DFT results

WFe₂ Laves phase by r2SCAN, quasi-harmonic to first order, at constant pressure, with the electrons' part, if any => constant-pressure heat capacity C_p at 300 K computed with the r2SCAN functional 70.2 J/(mol K)
monoclinic InAlBAs₃ (space group Cm, monoclinic) by PET-OMAD-S (machine-learned potential) => min. optical phonon freq. at Γ (imag. as negative) 66.68 cm^-1, orientation-averaged linear thermal expansion coefficient α_L(300 K) 5.384 10⁻⁶/K, mean Gruneisen parameter ⟨γ⟩ (300 K) 0.701, C_p at 300 K 130.20 J/(mol K), entropy at 298.15 K 171.54 J/(mol K)
cubic BaPtGa (space group P2₁3, cubic) by DFT-r2SCAN => E_above_hull 0.0 meV/atom, atomization energy per atom 4.44 eV/atom, density of states at the Fermi level 0.62 per eV per atom, band-structure Sommerfeld coefficient γ_band 4.38 mJ/(mol K²), crystal density 8.23 g/cm3, ΔH_f (incl. SOC) -0.897 eV/atom
WMo2O6 (space group C222) by PBEsol+DMFT => electronic specific heat coefficient 23.598 mJ/(mol K²)